Simulation summary

Q: What does r2SCAN meta-GGA give for Co₅ZnAl₄ [P4/mmm]?
A: The ρλ along the worst axis is 31.3 ×10⁻¹⁶ Ω m².